Calculated properties

r²SCAN+rVV10 with HSE06 band edges run on P21/c Co2Al9(101) on P63/mmc LiO(0001) (remark: this method failed a lab check: a barrier's change between two metals on one substrate) finished: n-type barrier height = 1.42 eV, p-type barrier height = 2.94 eV
HSE run on C16H6O10Ti2 (space group I4122) finished: computed direct gap Eg^dir = 3.43 eV, computed SOC-corrected band gap = 3.43 eV
r²SCAN+U run on vanadium(III) oxyfluoride (space group P2₁, monoclinic) finished: effective valence band density of states (300 K) = 2e+20 per cm³, separation of the two highest valence bands in the VBM spin channel = 0.07 eV, energy separation between the spin-up and spin-down valence-band maxima = 2.35 eV
r²SCAN+rVV10 run on Ga1 S3 Si1 (space group P3̄1m, trigonal), 300 K finished: phonon frequency below which 50% of the heat is carried = 43 1/cm, phonon frequency below which 90% of the heat is carried = 143 1/cm
EAM (force field) run on TaPt (space group P4/nmm) (remark: doubtful: it relaxed to a cell whose proportions differ from the given one's by over 8%) finished: min. optical phonon freq. at Γ (imag. as negative) = 91.41 1/cm
r²SCAN run on Mg1 N6 Sc3 Zr2 (space group C2/m, monoclinic) finished: E_form = -2.0 eV per atom
r²SCAN run on Hf3 Ti1 Zn2 (space group P4mm, tetragonal) finished: interband ε2 averaged over 800–2500 nm = 23
r²SCAN+rVV10 with HSE06 band edges run on single-layer ZrS₃ on an AuAl₂(111) electrode (remark: the sheet didn't stay whole; this method failed a lab check: a barrier's change between two contacts, against spectra) finished: n-type barrier height = 0.339 eV, p-type barrier height = 1.685 eV